Computed values

| Formula | Space group | Functional | Average volume per atom [Å3/atom] |
|---|---|---|---|
| CuScHf2N4 | P-3m1 | r²SCAN | 12.5 |